- KSnSb (space group P6₃mc), temperature: 600, bands: hse06, carriers: electrons, doping: 19: r2SCAN's bands fitted to HSE06's (with spin-orbit coupling) HSE06+SOC band gap of the bands used 0.65 eV
- monoclinic Ga₂Se₃: r2SCAN's bands fitted to HSE06's (with spin-orbit coupling) HSE06+SOC band gap of the bands used 2.04 eV
- Mg₂GeS₄ (space group Pnma): r2SCAN's bands fitted to HSE06's (with spin-orbit coupling) HSE06+SOC band gap of the bands used 3.47 eV
- BaAc₂ZnTe₅ (space group I4/mcm), temperature: 900, bands: hse06, carriers: electrons, doping: 19: r2SCAN's bands fitted to HSE06's (with spin-orbit coupling) HSE06+SOC band gap of the bands used 1.13 eV
- antifluorite Mg₂Ge (space group Fm3̄m), temperature: 600, bands: hse06, carriers: electrons, doping: 19: r2SCAN's bands fitted to HSE06's (with spin-orbit coupling) HSE06+SOC band gap of the bands used 0.44 eV
- AgCu₃O₂ (space group I4₁32), temperature: 600, bands: hse06, carriers: electrons, doping: 19: r2SCAN's bands fitted to HSE06's (with spin-orbit coupling) HSE06+SOC band gap of the bands used 1.56 eV